## ZrMoSe<sub>3</sub>Te (space group P3m1)
r2SCAN+rVV10 results
cell volume V (6 atoms): 144.8 Å³
volume per atom: 24.13 Å³

## ZnHfN<sub>2</sub> (space group R-3m)
r2SCAN results
cell volume V (hexagonal axes): 164.6 Å³
number of formula units Z: 3

## CuSnO<sub>2</sub> (space group P4mm)
LDA results
cell volume V (4 atoms): 58.23 Å³
volume per atom: 14.56 Å³

## Y<sub>5</sub>HgSe<sub>4</sub> (space group I4/m)
r2SCAN+rVV10 results
unit cell volume (Z = 2): 492.2 Å³

## Li<sub>2</sub>ZnVO<sub>4</sub> (space group P-6m2)
WC results
unit cell volume: 80.22 Å³
number of atoms in the cell: 8

## Ti<sub>4</sub>Si<sub>3</sub>Pd (space group P4/mmm)
vdW-DF3-opt1 results
conventional cell volume (Z = 1): 115.1 Å³

## BaPbZr2O6 (space group Pmm2)
MACE-MPA-0 (machine-learned potential) results
cell volume: 153.5 Å³
number of formula units Z: 1

## TiSnGe2O8 (space group Imm2)
PET-MAD-S 1.6 (machine-learned potential) results
cell volume: 247.0 Å³
number of formula units Z: 2
volume per atom: 10.29 Å³